## Ca2Rh2Sn3 (C2/m)
r2SCAN results
stiffness matrix element C46: -0.7 GPa